First-principles data

Within r2SCAN, tetragonal Mn4CrV3 in P4/mmm is found to have a density of electronic states at εF of 0.47 per eV per atom.

rhombohedral Pd6Sr2SiP in R-3m was studied in r2SCAN, where its density of electronic states at εF equals 0.43 per eV per atom.

Ca15NiIr4O24 in P2 was studied in r²SCAN+U, where its density of electronic states at εF equals 0.095 per eV per atom.

Within r2SCAN, orthorhombic Cr5V3Ti4 in Amm2 is found to have a density of electronic states at εF of 1.00 per eV per atom.

Within r2SCAN, monoclinic Sc6P2Te3Se in C2/m is found to have a density of electronic states at εF of 0.40 per eV per atom.

Within r2SCAN, tetragonal SnBa5Ge2 in I4/mcm is found to have a density of electronic states at εF of 0.24 per eV per atom.

Within r2SCAN, monoclinic In2Mg3La in C2/m is found to have a density of electronic states at εF of 0.38 per eV per atom.

Within r²SCAN+rVV10, Na3La2PaSe6 in C2/m is found to have a density of electronic states at εF of 0.47 per eV per atom.

Within r2SCAN, RhPd3Pt2 in P4/mmm is found to have a density of electronic states at εF of 1.40 per eV per atom.

trigonal Pd2CaBaAs2 in P-3m1 was studied in r2SCAN, where its density of electronic states at εF equals 0.66 per eV per atom.

Within r2SCAN, Nb2Au in I4/mmm is found to have a density of electronic states at εF of 0.57 per eV per atom.

hexagonal Au4AgY in P6/mmm was studied in r2SCAN, where its density of electronic states at εF equals 0.37 per eV per atom.

monoclinic Zn6PtMg2 in C2/m was studied in r2SCAN, where its density of electronic states at εF equals 0.26 per eV per atom.

Ru3Al2Sn in P4/mmm was studied in r2SCAN, where its density of electronic states at εF equals 0.70 per eV per atom.

trigonal Zn2Pt2Ba3As4 in P-3m1 was studied in r²SCAN+rVV10, where its density of electronic states at εF equals 0.46 per eV per atom.

Within r2SCAN, ScPt in Cmcm is found to have a density of electronic states at εF of 0.53 per eV per atom.